Calculated properties

N12 predicts that rhombohedral As3Ga6InSb4 [R3m] has an atomic volume of 27 Å^3/atom.
r2SCAN+rVV10 gives rhombohedral PoRb3Se3Ta [R3m] an occupied Se 4p band center relative to the valence band maximum of -1.45 eV.
r2SCAN with HSE06 band edges predicts that La3BO3N2 [Pnma] has a p-type Fermi-level pinning energy relative to the valence band maximum of 1.39 eV.
r²SCAN predicts that trigonal zirconium gallium carbide (Zr10Ga6C) [P-31m] has an electron-phonon coupling strength of 0.67, a Σλ_ν/λ for the three lowest phonon branches (ν = 1–3) of 22 %, a T_c of 3.2 K, an anisotropic superconducting transition temperature of 4.1 K, a T_c^McMillan of 3.6 K and an Allen–Dynes T_c of 3.7 K.
r²SCAN predicts that tetragonal Mg4Pd15Zn intermetallic [P4/mmm] has a Re(ε) at 633 nm of -5.2 and an ε″(633 nm) of 16.
r2SCAN+rVV10 gives the (1110) surface plane of tetragonal Cd3Mg2S4Te [I-4m2] (terminated by CdS over Mg, from the bulk band edges) a surface ionization energy of 5.5 eV.
PBEsol predicts that monoclinic magnesium cadmium scandium nitride (MgCdScN) [P2_1/m] (Pm-type order, 56% pairs of dissimilar atoms) has a DOS within ~0.4 eV of E_F of 0.572 states/eV per atom and an energy relative to the ordered P2/m structure of 3.863 meV/atom.
HSE06 gives the (001) surface of C4H3KN2O4 [C2/c] (ending in H over CO, from the bulk band edges) a surface electron affinity (EA) of 2.5 eV.